Computed values

crystal & space group & method & result \\
\hline
Am3GaMnS7 & P63 & DFT-r2SCAN & energy above the convex hull 14 meV/atom; atomization energy per atom 4.41 eV atom⁻¹; N(EF) 0.47 per eV per atom; bare Sommerfeld coefficient 13.4 mJ/(mol K²); density 6.80 g/cm3; ΔHf (incl. SOC) -1.634 eV atom⁻¹ \\
Rh2Ru & C2/m & DFT-r2SCAN & energy above the convex hull 25 meV/atom; atomization energy per atom 5.71 eV atom⁻¹; N(EF) 1.12 per eV per atom; bare Sommerfeld coefficient 7.92 mJ/(mol K²); density 12.44 g/cm3 \\
Cu5InZn7 & Imm2 & DFT-r2SCAN & energy above the convex hull 67 meV/atom; atomization energy per atom 2.53 eV atom⁻¹; N(EF) 0.16 per eV per atom; bare Sommerfeld coefficient 4.8 mJ/(mol K²); density 8.22 g/cm3 \\
ordered VSe0.75S1.25 & Cm & PBEsol+DMFT & coefficient of the T-linear term in the electronic heat capacity 9.714 mJ/(mol K²) \\